[PET-OMAD-S (machine-learned potential)] magnesium mercury selenide Mg₃HgSe₄ in R3̄m: cell volume (hexagonal axes) = 504.0 Å³, number of formula units Z = 3